With r2SCAN + SOC, we obtain for C22H24N2O6 [P-1] a VB spin splitting of 0.00 meV, a valence-band spin-splitting coefficient α of 0.00 eV Å, a conduction-band spin splitting of 0.00 meV and a linear spin-splitting coefficient of the conduction band of 0.00 eV Å. Calculations on Cu4AgAl3 [Pmma] with DFT (r2SCAN) yield a free-carrier plasma frequency of 6.17 eV, an rms electron group velocity at E_F of 9.35 ×10⁵ m/s, a ρ_0λ product of 12.9 ×10⁻¹⁶ Ω m², a ħω_p,min of 5.32 eV, a largest principal plasma frequency of 7.12 eV and a product of resistivity and electron mean free path along the most favourable axis of 10.5 ×10⁻¹⁶ Ω m². With DFT (r2SCAN), we obtain for Ac4Mg3Cd [P4/mmm] an imaginary part of the dielectric constant due to interband transitions at 0.5 eV of 28, an imaginary part of the dielectric constant due to interband transitions at 0.75 eV of 32, an imaginary part of the dielectric constant due to interband transitions at 1 eV of 36, an imaginary part of the dielectric constant due to interband transitions at 1.25 eV of 37, an imaginary part of the dielectric constant due to interband transitions at 1.5 eV of 32 and an imaginary part of the dielectric constant due to interband transitions at 2 eV of 23. Calculations on rhombohedral In1 Mg6 Rh1 [R-3m] with DFT (r2SCAN) yield a shortest Mg–Rh distance of 2.75 Å, a NN Mg–Mg separation of 2.76 Å and a shortest Mg–In distance of 3.00 Å. Calculations on monoclinic Cr1 I6 Ir1 [C2] with hybrid DFT (HSE06) yield a calculated minimum direct energy gap of 1.85 eV and a calculated E_g (with SOC) of 1.64 eV. Calculations on Ba2Cu2Cd2S5 [C2/m] (+1% uniaxial strain along [001]) with DFT (PBEsol) yield a lowest optical-branch frequency at the BZ center (negative for an imaginary mode) of 34.97 cm-1. With N12-SX, we obtain for cubic Ba1 Hg1 K1 Sb1 [F-43m] (remark: doubtful) a k at 589 nm of 1.682. Calculations on trigonal Mg2 Sn1 Y3 [P-3m1] with WC yield a mean density of states in a window of roughly ±0.2 eV centred on E_F of 0.741 states/eV per atom. With r2SCAN+rVV10, we obtain for Ba9In4H [I4/m] a formation energy per atom of -0.45 eV atom⁻¹. With DFT (r2SCAN), we obtain for tetragonal Ba1 Fe1 S5 Sm2 [I4/mcm] (remark: 4f levels left out; 4f moments left out) a modulus of hydrostatic compression of 69.0 GPa. With DFT (PBEsol), we obtain for monoclinic Ta2 W3 Zr1 [P2/m] an incompressibility of 230 GPa. Calculations on SrAu2Ge [Cmcm] with DFT (r2SCAN) yield a CIELAB lightness L* of 76, a CIELAB a* of -2, a CIELAB b* of -6 and a chroma in the CIE L*a*b* colour space of 6. With HSE06 + SOC, we obtain for holes in rhombohedral Pb1 Sn1 Te2 [R3m] a thermopower at 600 K for a doping level of 1e+19 cm⁻³ of 125 uV/K, a thermopower at 600 K for a doping level of 1e+20 cm⁻³ of 158 uV/K and a thermopower at 600 K for a doping level of 1e+21 cm⁻³ of 49 uV/K. With r2SCAN + SOC, we obtain for Sb2AsS2 [C2/m] (remark: The undoped crystal's own electrons and holes change the coefficient by 10 μV/K or more up to 10¹⁸ per cm³ at 600 K and up to 10¹⁹ at 900 K, and the second set's often at heavier doping and lower temperature too. Those values, of which some even have their sign reversed, hang on the gap, and on giving electrons and holes the same relaxation time. r2SCAN usually makes a gap too narrow. HSE06 gives these bands a gap of 0.59 eV) a Seebeck coefficient S of the undoped material at 300 K of -189 uV/K, a Seebeck coefficient S of the undoped material at 600 K of -117 uV/K and a Seebeck coefficient S of the undoped material at 900 K of -101 uV/K. With DFT (r2SCAN), we obtain for SrRuGa2 [R-3m] a Ru 4d electron count per atom (filled states) of 7.7, an occupied Ru 4d band center relative to the Fermi level of -1.72 eV, a Ga 4s electron count per atom (filled states) of 1.2, an occupied Ga 4s band center relative to the Fermi level of -6.47 eV, a Ga 4p electron count per atom (filled states) of 2.3 and an occupied Ga 4p band center relative to the Fermi level of -2.71 eV. With DFT (r2SCAN), we obtain for hexagonal Cu3 Zn1 Zr2 [P63/mmc] an EFG tensor eigenvalue V_zz for Zr of -0.32 ×10²¹ V/m², an asymmetry parameter η of the Zr EFG tensor of 0.00, an absolute value of the nuclear quadrupole coupling constant of zirconium of 1.36 MHz, a highest-frequency Zr NQR line of 0.408 MHz, an EFG tensor eigenvalue V_zz for Cu of 0.80 ×10²¹ V/m² and an asymmetry parameter η of the Cu EFG tensor of 0.72. With r2SCAN+rVV10, we obtain for cubic TiN(100)/cubic CdS(100) a shortest interatomic distance across the interface of 2.39 Å and a potential step due to the interface dipole of -1.09 eV. With DFT (r2SCAN), we obtain for the 119Sn Mössbauer spectrum of SrMgAgSn2 [I-4m2] a Sn isomer shift δ (vs. CaSnO3 or SnO2) of 1.89 mm/s, an electric quadrupole splitting at the tin nucleus of 0.97 mm/s, an EFG tensor eigenvalue V_zz for Sn of -10.7 ×10²¹ V/m² and an asymmetry parameter η of the Sn EFG tensor of 0.80. Calculations on CrHf3Se8 [R-3m] (at 600 K) with r2SCAN+rVV10 (remark: metallic, and in good metals electrons carry most of the heat; the lattice part leaves out scattering by electrons, so may be too high) yield a lattice component of thermal conductivity (κ_l) of 2.6 W/(m K), an isotopically pure lattice thermal conductivity of 2.6 W/(m K), a phonon thermal conductivity for a grain size of 100 nm of 1.8 W/(m K), a phonon thermal diffusivity D_ph of 1.5 mm²/s, a volumetric heat capacity at constant volume of 1.66 MJ/(m³ K) and a heat-capacity-weighted mean anharmonic linewidth relative to frequency (%) of 3.0. Calculations on C14 TiCr2 [P63/mmc] with DFT (PBEsol) yield an isotropic shear modulus of 75.9 GPa, an orientation-averaged Young's modulus of 204 GPa, a ν (polycrystalline) of 0.341, a C11 of 338 GPa, a C12 of 152 GPa and a C13 of 159 GPa. With r2SCAN shifted to the HSE06 gap, we obtain for cubic Mg1 O6 Ra2 Te1 [Fm-3m] a lowest photon energy with direct absorption coefficient α_dir ≥ 10 μm⁻¹ of 5.46 eV, an absorption coefficient at 589 nm from direct transitions of 0.00 per μm and a theoretical maximum power conversion efficiency of a 0.5 μm thick solar cell from direct absorption of 0.2 %. Calculations on triclinic Fe1 Rh2 Se4 [P-1] with DFT (PBEsol) yield a magnetic moment per atom of 0.00 μB/atom. With HSE06 + SOC, we obtain for electrons in the conduction band of orthorhombic Nb8 O14 Sr1 [Pbam] a thermopower at 900 K for a doping level of 1e+18 cm⁻³ of -464 uV/K, a thermopower at 900 K for a doping level of 1e+19 cm⁻³ of -458 uV/K, a thermopower at 900 K for a doping level of 1e+20 cm⁻³ of -275 uV/K and a thermopower at 900 K for a doping level of 1e+21 cm⁻³ of -99 uV/K. Calculations on amorphous SiO2/HfO2 with an oxide layer of 75% Sn and 25% Ga with DFT (r2SCAN) (remark: a learned potential made the glass) yield a threshold voltage shift of 0.114 V, an added thickness of 2.60 Å and an energy per cation relative to the crystalline oxide of 0.683 eV.